Computed values

tetragonal PrAu2Si2 in #139; DFT-r2SCAN; mean Bader charge on praseodymium atoms 1.62 e; mean Bader charge on gold atoms -0.88 e; mean Bader charge on silicon atoms 0.07 e
Sn(100) on a Ca-terminated CaTiO3(010) substrate; r2SCAN+rVV10 with HSE06 band edges; n-type Schottky barrier 0.83 eV
amorphous Si56N44 at 2.440 g/cm³; r2SCAN+rVV10 (remark: a learned potential made the glass); Young's modulus (Y) 165.732 GPa; mean coordination number ⟨r⟩ 3.507; average nearest-neighbor bond length 1.920 Å; formation energy -0.688 eV atom⁻¹; pressure P -6.245 GPa
monoclinic Ag2CO3 in #11, +1.5% shear, axes [001] and [010]; HISS; calculated electronic band gap 2.89 eV [experiment: unstrained Ag2CO3 (monoclinic, P21/m): band gap 2.5 eV]